DFT results

crystal	space group	theory	remark	magnetic moment [μB/formula unit]
VRh2Sn	I4/mmm	LDA	other calculations of this phase find no net moment	1.32
BaAlGe	P-6m2	r²SCAN	-	0.00